First-principles data

At the r2SCAN level, ZrCuIn (space group F$\bar{4}$3m, cubic) shows an imaginary part of the interband dielectric function at 3 eV of 14 and an imaginary part of the interband dielectric function at 5 eV of 5.7. According to r2SCAN, HfZr3Ru4 (space group Pmmm) has an imaginary part of the interband dielectric function at 3 eV of 19 and an imaginary part of the interband dielectric function at 5 eV of 14. At the r2SCAN level, CaZnSn (space group P63mc) shows an imaginary part of the interband dielectric function at 0.5 eV of 5.7, an imaginary part of the interband dielectric function at 0.75 eV of 1.7, an imaginary part of the interband dielectric function at 1 eV of 1.6, an imaginary part of the interband dielectric function at 1.25 eV of 9.8, an imaginary part of the interband dielectric function at 1.5 eV of 16 and an imaginary part of the interband dielectric function at 2 eV of 35. At the r2SCAN level, CaAlSn2 (space group I4/mmm) shows an imaginary part of the interband dielectric function at 3 eV of 17 and an imaginary part of the interband dielectric function at 5 eV of 5.1. At the r2SCAN level, Ag$_7$Te$_2$S$_2$ (space group C2/m, monoclinic) shows an imaginary part of the interband dielectric function at 0.5 eV of 15, an imaginary part of the interband dielectric function at 0.75 eV of 6.9, an imaginary part of the interband dielectric function at 1 eV of 6.9, an imaginary part of the interband dielectric function at 1.25 eV of 6.0, an imaginary part of the interband dielectric function at 1.5 eV of 5.0 and an imaginary part of the interband dielectric function at 2 eV of 5.6. At the r2SCAN level, Y$_3$Au$_3$Al$_8$ (space group C2/m, monoclinic) shows an imaginary part of the interband dielectric function at 3 eV of 17 and an imaginary part of the interband dielectric function at 5 eV of 6.8. According to r2SCAN, ThAl$_3$ (space group P6$_3$/mmc, hexagonal) has an imaginary part of the interband dielectric function at 0.5 eV of 37, an imaginary part of the interband dielectric function at 0.75 eV of 39, an imaginary part of the interband dielectric function at 1 eV of 52, an imaginary part of the interband dielectric function at 1.25 eV of 48, an imaginary part of the interband dielectric function at 1.5 eV of 43 and an imaginary part of the interband dielectric function at 2 eV of 32. According to r2SCAN, V5Cr3 (space group P4/mmm) has an imaginary part of the interband dielectric function at 0.5 eV of 33, an imaginary part of the interband dielectric function at 0.75 eV of 15, an imaginary part of the interband dielectric function at 1 eV of 17, an imaginary part of the interband dielectric function at 1.25 eV of 23, an imaginary part of the interband dielectric function at 1.5 eV of 28 and an imaginary part of the interband dielectric function at 2 eV of 28. At the r2SCAN level, CaMgPdAg (space group F$\bar{4}$3m, cubic) shows an imaginary part of the interband dielectric function at 0.5 eV of 109, an imaginary part of the interband dielectric function at 0.75 eV of 65, an imaginary part of the interband dielectric function at 1 eV of 21, an imaginary part of the interband dielectric function at 1.25 eV of 9.3, an imaginary part of the interband dielectric function at 1.5 eV of 5.1 and an imaginary part of the interband dielectric function at 2 eV of 1.9. According to r2SCAN, SrMg3Pd2 (space group P6/mmm) has an imaginary part of the interband dielectric function at 0.5 eV of 46, an imaginary part of the interband dielectric function at 0.75 eV of 51, an imaginary part of the interband dielectric function at 1 eV of 31, an imaginary part of the interband dielectric function at 1.25 eV of 20, an imaginary part of the interband dielectric function at 1.5 eV of 12 and an imaginary part of the interband dielectric function at 2 eV of 5.9. At the r2SCAN level, RhAl$_2$ (space group I4/mmm, tetragonal) shows an imaginary part of the interband dielectric function at 3 eV of 18 and an imaginary part of the interband dielectric function at 5 eV of 11. At the r2SCAN level, Ba$_2$Mg$_6$ZnGa (space group R$\bar{3}$m, rhombohedral) shows an imaginary part of the interband dielectric function at 3 eV of 8.7 and an imaginary part of the interband dielectric function at 5 eV of 2.3. At the r2SCAN level, Zn$_5$GaAl$_2$ (space group Immm, orthorhombic) shows an imaginary part of the interband dielectric function at 3 eV of 5.6 and an imaginary part of the interband dielectric function at 5 eV of 1.1. At the r2SCAN level, Ti$_4$Al$_2$CN (space group P$\bar{3}$m1, trigonal) shows an imaginary part of the interband dielectric function at 0.5 eV of 33, an imaginary part of the interband dielectric function at 0.75 eV of 33, an imaginary part of the interband dielectric function at 1 eV of 27, an imaginary part of the interband dielectric function at 1.25 eV of 26, an imaginary part of the interband dielectric function at 1.5 eV of 19 and an imaginary part of the interband dielectric function at 2 eV of 16. According to r2SCAN, TbNiBC (space group P4/nmm, tetragonal) has an imaginary part of the interband dielectric function at 0.5 eV of 13, an imaginary part of the interband dielectric function at 0.75 eV of 21, an imaginary part of the interband dielectric function at 1 eV of 22, an imaginary part of the interband dielectric function at 1.25 eV of 23, an imaginary part of the interband dielectric function at 1.5 eV of 20 and an imaginary part of the interband dielectric function at 2 eV of 18. According to r2SCAN, SrAg$_9$Al$_2$ (space group I4$_1$/amd, tetragonal) has an imaginary part of the interband dielectric function at 0.5 eV of 188, an imaginary part of the interband dielectric function at 0.75 eV of 87, an imaginary part of the interband dielectric function at 1 eV of 44, an imaginary part of the interband dielectric function at 1.25 eV of 22, an imaginary part of the interband dielectric function at 1.5 eV of 12 and an imaginary part of the interband dielectric function at 2 eV of 5.8. According to r2SCAN, Ti6TaIr5 (space group Cmmm) has an imaginary part of the interband dielectric function at 0.5 eV of 53, an imaginary part of the interband dielectric function at 0.75 eV of 46, an imaginary part of the interband dielectric function at 1 eV of 44, an imaginary part of the interband dielectric function at 1.25 eV of 42, an imaginary part of the interband dielectric function at 1.5 eV of 39 and an imaginary part of the interband dielectric function at 2 eV of 34. According to r2SCAN, La2YRu (space group Pnma) has an imaginary part of the interband dielectric function at 0.5 eV of 103, an imaginary part of the interband dielectric function at 0.75 eV of 70, an imaginary part of the interband dielectric function at 1 eV of 40, an imaginary part of the interband dielectric function at 1.25 eV of 34, an imaginary part of the interband dielectric function at 1.5 eV of 25 and an imaginary part of the interband dielectric function at 2 eV of 22. At the r2SCAN level, ScMg$_6$Ag (space group P$\bar{6}$m2, hexagonal) shows an imaginary part of the interband dielectric function at 3 eV of 8.4 and an imaginary part of the interband dielectric function at 5 eV of 2.1. At the r2SCAN level, MnCo3C (space group Pm-3m) shows an imaginary part of the interband dielectric function at 3 eV of 15 and an imaginary part of the interband dielectric function at 5 eV of 7.2. At the r2SCAN level, Sc$_3$MgC$_4$ (space group Immm, orthorhombic) shows an imaginary part of the interband dielectric function at 0.5 eV of 36, an imaginary part of the interband dielectric function at 0.75 eV of 30, an imaginary part of the interband dielectric function at 1 eV of 20, an imaginary part of the interband dielectric function at 1.25 eV of 14, an imaginary part of the interband dielectric function at 1.5 eV of 14 and an imaginary part of the interband dielectric function at 2 eV of 11. According to r2SCAN, La$_3$Pt$_4$Al$_2$ (space group C2/m, monoclinic) has an imaginary part of the interband dielectric function at 3 eV of 12 and an imaginary part of the interband dielectric function at 5 eV of 8.3. According to r2SCAN, ThGeSe (space group I4/mmm, tetragonal) has an imaginary part of the interband dielectric function at 3 eV of 14 and an imaginary part of the interband dielectric function at 5 eV of 13. At the r2SCAN+rVV10 level, SrMgBi$_2$ (space group I4/mmm, tetragonal) shows an imaginary part of the interband dielectric function at 0.5 eV of 6.6, an imaginary part of the interband dielectric function at 0.75 eV of 6.9, an imaginary part of the interband dielectric function at 1 eV of 3.0, an imaginary part of the interband dielectric function at 1.25 eV of 1.9, an imaginary part of the interband dielectric function at 1.5 eV of 1.9 and an imaginary part of the interband dielectric function at 2 eV of 3.7. According to r2SCAN, Heusler Ni$_2$VAl has an imaginary part of the interband dielectric function at 3 eV of 25 and an imaginary part of the interband dielectric function at 5 eV of 5.7. At the r2SCAN level, Y3GaS2 (space group Immm) shows an imaginary part of the interband dielectric function at 3 eV of 7.6 and an imaginary part of the interband dielectric function at 5 eV of 6.0. According to r2SCAN, MgAg6 (space group R-3m) has an imaginary part of the interband dielectric function at 3 eV of 0.68 and an imaginary part of the interband dielectric function at 5 eV of 3.6. According to r2SCAN, V$_4$W$_5$ (space group C2/m, monoclinic) has an imaginary part of the interband dielectric function at 0.5 eV of 92, an imaginary part of the interband dielectric function at 0.75 eV of 48, an imaginary part of the interband dielectric function at 1 eV of 35, an imaginary part of the interband dielectric function at 1.25 eV of 30, an imaginary part of the interband dielectric function at 1.5 eV of 29 and an imaginary part of the interband dielectric function at 2 eV of 25. According to r2SCAN, Hf$_2$Ni$_7$ (space group C2/m, monoclinic) has an imaginary part of the interband dielectric function at 3 eV of 15 and an imaginary part of the interband dielectric function at 5 eV of 8.5. At the r2SCAN level, Sr3Pd2Ge4 (space group C2/m) shows an imaginary part of the interband dielectric function at 0.5 eV of 42, an imaginary part of the interband dielectric function at 0.75 eV of 19, an imaginary part of the interband dielectric function at 1 eV of 9.2, an imaginary part of the interband dielectric function at 1.25 eV of 10, an imaginary part of the interband dielectric function at 1.5 eV of 11 and an imaginary part of the interband dielectric function at 2 eV of 11. According to r2SCAN, MoZn$_5$Al$_8$ (space group I$\bar{4}$m2, tetragonal) has an imaginary part of the interband dielectric function at 0.5 eV of 72, an imaginary part of the interband dielectric function at 0.75 eV of 48, an imaginary part of the interband dielectric function at 1 eV of 47, an imaginary part of the interband dielectric function at 1.25 eV of 50, an imaginary part of the interband dielectric function at 1.5 eV of 40 and an imaginary part of the interband dielectric function at 2 eV of 39. According to r2SCAN, AgZn$_6$Al (space group P4/mmm, tetragonal) has an imaginary part of the interband dielectric function at 0.5 eV of 209, an imaginary part of the interband dielectric function at 0.75 eV of 110, an imaginary part of the interband dielectric function at 1 eV of 64, an imaginary part of the interband dielectric function at 1.25 eV of 44, an imaginary part of the interband dielectric function at 1.5 eV of 30 and an imaginary part of the interband dielectric function at 2 eV of 11.